Crystal	Symmetry	System	Functional	Remark	Result
Bi2Se3	P-3m1	-	r²SCAN+rVV10	-	elastic constant (C11) 77.2 GPa; elastic constant (C12) 26.9 GPa; elastic constant (C13) 18.2 GPa; elastic constant (C33) 38.7 GPa; elastic constant (C44) 10.1 GPa; elastic constant (C14) -0.6 GPa
BaO(100)/GaP(100) heterointerface	-	-	r²SCAN+rVV10 with HSE06 band edges	-	valence offset (film less substrate) -1.78 eV; conduction offset (film less substrate) -0.762 eV
AlNi6Hf2	P-3m1	-	r²SCAN	-	states at the Fermi level 0.43 per eV per atom
RuSbAs	P212121	-	r²SCAN	-	bulk modulus 141 GPa
SnMg2GeP4	I-4	Sn 3d core-level photoemission, reference: white tin, in space group 141	r²SCAN	-	binding energy from the valence band top 485.23 eV; binding energy shift 0.33 eV; initial state part of the shift -0.42 eV; screening part of the shift 0.75 eV
Bi2BaF8	C2/m	-	r²SCAN	-	mean on site force constant (Ba) 80 N/m; mean on site force constant (Bi) 202 N/m; mean on site force constant (F) 70 N/m
TiSi(001) on a V2MoO8(010) substrate	-	-	r²SCAN+rVV10 with HSE06 band edges	this method failed a lab check: a barrier's change between two metals on one substrate	electron barrier -0.22 eV; hole barrier 2.17 eV
Ga3Zn3Ag2	R32	-	LDA	-	volume 15.2 Å³ per atom